Simulation summary

Crystal & Space group & Case & Functional & Remark & Midgap formation energy [eV] \\
\hline
In2Se3 & Imm2 & Cr on In's site, in the growth that favours it most & r²SCAN+rVV10 with HSE06 band edges & - & 1.45 \\
AgAlO2 & P63/mmc & Mg on Al's site, in equilibrium with the phases into which the crystal would decompose & r²SCAN with HSE06 band edges & further charges may be stable & 0.66 \\
wurtzite cadmium(II) sulfide & #186 & substitutional Cl impurity at the S site, in the growth that favours it most & r²SCAN+rVV10 with HSE06 band edges & further charges may be stable & -0.17 \\
chalcopyrite GaAlN2 & - & substitutional O impurity at the N site, in the growth that favours it most & r²SCAN with HSE06 band edges & further charges may be stable & 0.27 \\
smirnite (Bi2O2(TeO3)) & - & substitutional Sn impurity at the Bi site, site 4c at 0.38 0.25 0.48, in the growth that favours it most & r²SCAN+rVV10 with HSE06 band edges & - & 1.10 \\
copper mercury indium sulfide Cu2HgIn2S5 & #8 & Hg monovacancy, in the growth that favours it most & r²SCAN with HSE06 band edges & further charges may be stable & 0.83 \\
kesterite CZTSe & #82 & Sn on the Zn site, in the growth that favours it most & r²SCAN with HSE06 band edges & further charges may be stable & 0.82 \\
YPS & Pnma & Y vacancy, site 4c at 0.01 0.25 0.15, in the growth that favours it most & r²SCAN with HSE06 band edges & further charges may be stable & 2.89 \\
mercury cadmium telluride HgCd3Te4 & #215 & substitutional Li impurity at the Hg site, in the growth that favours it most & r²SCAN+rVV10 with HSE06 band edges & - & 0.28 \\
cesium holmium cadmium telluride CsHoCdTe3 & #63 & Ho on the Cd site, in the growth that favours it most & r²SCAN+rVV10 with HSE06 band edges & further charges may be stable & 1.19 \\
niobium iridium gallium antimonide Nb2Ir2GaSb & #122 & substitutional Sn impurity at the Sb site, in the growth that favours it most & r²SCAN with HSE06 band edges & - & 0.19 \\
tin selenohypodiphosphate & #14 & substitutional Sb impurity at the Se site, site 4e at 0.29 0.7 0.96, in the growth that favours it most & r²SCAN+rVV10 with HSE06 band edges & further charges may be stable & 1.29 \\
black P & Cmce & interstitial Li, in the growth that favours it most & r²SCAN+rVV10 with HSE06 band edges & - & 0.96 \\
CuGa2AsSe2 & #119 & Cu on the Ga site, in the growth that favours it most & r²SCAN with HSE06 band edges & further charges may be stable & 0.84 \\
strontium calcium oxide SrCa4O5 & #12 & substitutional Cl impurity at the O site, site 2c at 0 0 0.5, in the growth that favours it most & r²SCAN with HSE06 band edges & further charges may be stable & 0.42 \\
Al2GeSe & I-42d & interstitial Ge, in the growth that favours it most & r²SCAN with HSE06 band edges & - & 2.84 \\
Ga4AsP3 & #215 & As on the Ga site, in the growth that favours it most & r²SCAN with HSE06 band edges & - & 1.89 \\
beta-Mg2P2O7 & C2/m & interstitial Mg, in the growth that favours it most & r²SCAN with HSE06 band edges & further charges may be stable & 2.80 \\
CaSe2O5 & Pbca & Li on Ca's site, in the growth that favours it most & r²SCAN with HSE06 band edges & - & 0.40 \\
rubidium thulium oxide RbTmO2 & #166 & substitutional C impurity at the O site, in the growth that favours it most & r²SCAN with HSE06 band edges & further charges may be stable & 5.01 \\
bismuth scandium oxide BiScO4 & #65 & O monovacancy, site 4g at 0.31 0 0, in equilibrium with the phases into which the crystal would decompose & r²SCAN with HSE06 band edges & further charges may be stable & 1.04 \\
dicalcium aluminate & #46 & substitutional F impurity at the O site, site 8c at 0.01 0.75 0.24, in the growth that favours it most & r²SCAN with HSE06 band edges & - & -0.13 \\
chalcopyrite Ga2SbAs & - & Sb self-interstitial, in the growth that favours it most & r²SCAN+rVV10 with HSE06 band edges & - & 3.80 \\
gallium aluminum oxide GaAl3O6 & #2 & H interstitial, in the growth that favours it most & r²SCAN with HSE06 band edges & - & 1.03 \\
Zn2Si2As3P & #5 & P monovacancy, in the growth that favours it most & r²SCAN with HSE06 band edges & further charges may be stable & 2.29 \\
scheelite calcium tungsten oxide & - & substitutional La impurity at the Ca site, in the growth that favours it most & r²SCAN with HSE06 band edges & further charges may be stable & -1.06 \\
NASICON NaSn2(PO4)3 & #167 & Na on the Sn site, in the growth that favours it most & r²SCAN with HSE06 band edges & - & 3.69 \\
HfS3 & Cmcm & Se on S's site, site 8g at 0.2 0.91 0.25, in the growth that favours it most & r²SCAN+rVV10 with HSE06 band edges & - & 0.14 \\
TbPO4 & I41/amd & interstitial O, in the growth that favours it most & r²SCAN with HSE06 band edges & - & 3.24 \\
Rb2AgAs3Se6 & #14 & As monovacancy, site 4e at 0.39 0.16 0.51, in the growth that favours it most & r²SCAN+rVV10 with HSE06 band edges & further charges may be stable & 0.83 \\
lithium carbodiimide & #139 & substitutional Ca impurity at the Li site, in the growth that favours it most & r²SCAN with HSE06 band edges & - & 1.15 \\
Al4SiC4 & P63mc & B on C's site, site 2b at 1/3 2/3 0.21, in the growth that favours it most & r²SCAN with HSE06 band edges & further charges may be stable & 1.04 \\